We ran r²SCAN on Ti<sub>3</sub>TaCo<sub>2</sub> (P4/mmm, #123) and found that its unit cell volume (6 atoms) is 88.56 Å³ and its volume per atom is 14.76 Å³.
When barium metasilicate (BaSiO<sub>3</sub>) (Amm2, #38) is calculated with AM05, the unit cell volume is 132.8 Å³ and the number of formula units Z is 2.
When RbCrCl<sub>3</sub> (P4/mbm, #127) is calculated with r2SCAN+U+rVV10, the unit cell volume (Z = 2) is 248.2 Å³.
When Cs<sub>2</sub>SnPbSb<sub>2</sub> (Pm, #6) is calculated with optB86b-vdW, the unit cell volume is 249.8 Å³ and the number of atoms in the cell is 6.
We ran PET-OMat-S (machine-learned potential) on Ni2AuIn2 (P3m1) and found that its unit cell volume is 87.13 Å³ and its number of atoms in the cell is 5.
When LaPdCuGe<sub>2</sub> (P4/nmm, #129) is calculated with r²SCAN, the unit cell volume is 188.9 Å³ and the number of atoms in the cell is 10.
When Mg31SnTe24S8 (Cmm2) is calculated with HSEsol, the unit cell volume is 3875 Å³, the number of atoms in the cell is 128 and the volume per atom is 30.27 Å³.
When Ba6Mo3O14 (P3) is calculated with r2SCAN+U, the unit cell volume is 420.2 Å³, the number of atoms in the cell is 23 and the volume per atom is 18.27 Å³.
We ran r²SCAN on TiVRh (Cmmm) and found that its unit cell volume (Z = 4) is 172.6 Å³.
When MgRhCuSn (F-43m, #216) is calculated with r2SCAN+rVV10, the unit cell volume is 248.2 Å³ and the number of atoms in the cell is 16.
When CdHfAs<sub>2</sub> (R-3m, #166) is calculated with HSE06, the unit cell volume (hexagonal axes, Z = 3) is 261.8 Å³.
When TiCo (Pm-3m, #221) is calculated with PET-OMat-S (machine-learned potential), the unit cell volume (2 atoms) is 26.52 Å³ and the volume per atom is 13.26 Å³.